Simulation summary

Calculations on SnCoCuAg in F-43m with PBEsol yield a conventional cell volume (Z = 4) of 234.1 Å³ and a volume per atom of 14.63 Å³.